DFT results

| compound | symmetry | method | average Fermi velocity [10⁵ m/s] |
|---|---|---|---|
| WCoNi2 | I4/mmm | HSE03 | 4.054 |